{"formula": "fluorite-type AuGa₂", "xc": "MACE-MPA-0 (machine-learned potential)", "volume of the unit cell (Z = 4) [Å³]": 238.9}